{"formula": "monoclinic Nb4TaC4", "sg": "C2/m", "xc": "r2SCAN+rVV10", "E_form [eV/atom]": -0.71}
{"formula": "rhombohedral RbAsTe2", "sg": "R3m", "xc": "PET-MAD-S 1.6+D3(BJ) (machine-learned potential)", "volume per atom [A^3/atom]": 33.1}
{"formula": "rhombohedral ZnCuPtSr", "sg": "R3m", "case": "+2.4% uniaxial deformation along [1-100], cell otherwise fixed", "xc": "DFT-PBEsol", "lowest optical phonon frequency at Γ (imaginary shown as negative) [cm-1]": 64.36}
{"formula": "rhombohedral Bi2SrLi2Na2", "sg": "R-3m", "xc": "r2SCAN with spin–orbit coupling", "spin splitting of the valence band [meV]": 0.00, "α (VB spin splitting) [eV Å]": 0.00, "CB spin splitting [meV]": 0.00, "spin-splitting strength α in the conduction band [eV Å]": 0.00}
{"formula": "trigonal NiTlAsBr6", "sg": "P312", "xc": "DFT-HSE06", "calculated minimum direct band gap [eV]": 3.03, "calculated band gap with SOC [eV]": 2.78}
{"formula": "monoclinic Ru2Sr2P2N", "sg": "C2/m", "xc": "DFT-r2SCAN", "unscreened Drude plasma energy [eV]": 3.19, "lowest of the three principal unscreened plasma energies [eV]": 1.86, "lowest plasmon energy [eV]": 15.64, "αs (opaque sample) [%]": 52, "daylight transmittance of a 10 nm film [%]": 37, "hyperbolic bandwidth [eV]": 0.00}
{"formula": "double perovskite RuTbSr2O6", "xc": "DFT-r2SCAN", "mean onsite force constant of the strontium atoms [N/m]": 98, "mean onsite force constant of the terbium atoms [N/m]": 261, "mean onsite force constant of the ruthenium atoms [N/m]": 555, "mean onsite force constant of the oxygen atoms [N/m]": 173}
{"formula": "Cs2HgZnF6", "sg": "Fm-3m", "xc": "DFT-r2SCAN", "principal component of the electric field gradient at the cesium site [×10²¹ V/m²]": 0.00, "principal component of the electric field gradient at the mercury site [×10²¹ V/m²]": 0.00, "principal component of the electric field gradient at the zinc site [×10²¹ V/m²]": 0.00, "principal component of the electric field gradient at the fluorine site [×10²¹ V/m²]": 11.5, "EFG asymmetry (F)": 0.00}
{"formula": "tetragonal BeCd4Se5", "sg": "I-4", "case": "vacant Se site (Va_{Se}), on the 2c site with fractional coordinates (0, 0.5, 0.25)", "xc": "r2SCAN+rVV10 with HSE06 band edges", "ZPL energy for hole capture by the +1 charge state [eV]": 1.36, "⟨ħω⟩ (h⁺ capture, initial q = +1) [meV]": 11, "ΔEb (classical, nonradiative hole capture, q = +1) [eV]": 0.03}
{"formula": "hexagonal Ir3ScB3", "sg": "P63/m", "xc": "DFT-r2SCAN", "stiffness matrix element C11 [GPa]": 249, "stiffness matrix element C12 [GPa]": 113, "stiffness matrix element C13 [GPa]": 163, "stiffness matrix element C33 [GPa]": 317, "stiffness matrix element C44 [GPa]": 101}
{"formula": "monoclinic Ni2CaO4", "sg": "P2/c", "xc": "r2SCAN+U", "energy above the ground-state hull [meV per atom]": 7, "density [g/cm3]": 4.70}
{"formula": "Cs3Pd2Cl7", "sg": "I4/mmm", "xc": "r2SCAN+rVV10 shifted to the HSE06 gap", "real part of the refractive index at 589 nm with the electric field perpendicular to c": 5.12, "refractive index n in the crystallographic c direction at λ = 589 nm": 2.79}
{"formula": "monoclinic Np2YTl3Te6", "sg": "C2/m", "xc": "r2SCAN+rVV10", "Nv at room temperature [cm⁻³]": 3.1e+18, "energy offset ΔE to the next same-spin valence band [eV]": 0.38, "absolute VBM↑–VBM↓ separation [eV]": 0.27}
{"formula": "orthorhombic SnIn3Rh2", "sg": "Fmm2", "xc": "MACE-MPA-0 (machine-learned potential)", "E_form [eV/atom]": -0.37}
{"formula": "Nb6W5Al", "sg": "Immm", "xc": "DFT-r2SCAN", "Nb 4d orbital occupancy per atom": 4.3, "centre of gravity of the occupied Nb 4d states with respect to the Fermi energy [eV]": -2.21, "W 5d orbital occupancy per atom": 4.9, "centre of gravity of the occupied W 5d states with respect to the Fermi energy [eV]": -2.05, "Al 3p orbital occupancy per atom": 2.3, "centre of gravity of the occupied Al 3p states with respect to the Fermi energy [eV]": -2.83}
{"formula": "BaC2O4·2H2O", "sg": "P21/c", "xc": "r2SCAN+rVV10", "electron effective mass mn* (density of states) [mₑ]": 6.4, "effective conduction band density of states (300 K) [cm⁻³]": 4e+20, "gap to the next-higher conduction band [eV]": 0.00, "effective hole mass [mₑ]": 10, "hole density-of-states effective mass [mₑ]": 11, "Nv at room temperature [cm⁻³]": 9.2e+20}